Calculated properties

Cd<sub>2</sub>InGaO<sub>5</sub> in #194 was studied in MACE-MPA-0 (machine-learned potential), where its unit-cell volume equals 254.5 Å³ and its number of atoms in the cell equals 18.
Zr3TaW8 in P3m1 was studied in PET-OMat-S (machine-learned potential), where its unit-cell volume equals 221.2 Å³ and its number of formula units Z equals 1.
Within DFT (r2SCAN), CaZn2S2Te in P3m1 is found to have a unit-cell volume of 157.7 Å³ and a number of atoms in the cell of 6.
RuPdNi2 in P4/mmm was studied in r2SCAN+rVV10 (remark: doubtful: a missing or small moment may come from starting with too little spin, or none), where its unit-cell volume equals 48.98 Å³ and its number of atoms in the cell equals 4.
SrNiBr<sub>6</sub> in #166 was studied in DFT-PBEsol, where its unit-cell volume (hexagonal axes) equals 675.7 Å³ and its number of atoms in the cell equals 24.
Within r2SCAN+rVV10, Rb2CaSn2Se4 in C2/m is found to have a unit-cell volume (Z = 2) of 561.8 Å³.
Tm<sub>3</sub>Mg<sub>5</sub>Ir<sub>8</sub> in #221 was studied in DFT (r2SCAN), where its unit-cell volume equals 261.4 Å³ and its number of formula units Z equals 1.
TiMoSe<sub>4</sub> in #51 was studied in PBE+D3(BJ), where its unit-cell volume equals 242.4 Å³ and its number of formula units Z equals 2.
TaCrNi<sub>6</sub> in #25 was studied in PET-OMat-S (machine-learned potential), where its unit-cell volume (8 atoms) equals 92.87 Å³.
Fe<sub>3</sub>Co<sub>4</sub>Ni<sub>2</sub>Sn<sub>3</sub> in #164 was studied in DFT-PBE, where its unit-cell volume (12 atoms) equals 161.9 Å³.
Within DFT (r2SCAN), ScZrSi2As2 in P4mm is found to have a unit-cell volume of 109.6 Å³, a number of formula units Z of 1 and a volume per atom of 18.26 Å³.
Ti<sub>6</sub>VC<sub>2</sub>N<sub>5</sub> in #160 was studied in GFN1-xTB (tight binding), where its unit-cell volume (hexagonal axes, 42 atoms) equals 379.6 Å³.